Compound, Symmetry, Functional, Result
Mg-Ta-Sn compound MgTaSn, "P4/nmm, No. 129", r2SCAN, stiffness coefficient c11 129 GPa; stiffness coefficient c12 107 GPa; stiffness coefficient c13 40.9 GPa; stiffness coefficient c33 188 GPa; stiffness coefficient c44 30.3 GPa; stiffness coefficient c66 88.1 GPa
C2Hf4PSi, "P-6m2, No. 187", PET-OMAD-S (machine-learned potential), enthalpy of formation -1.0 eV atom⁻¹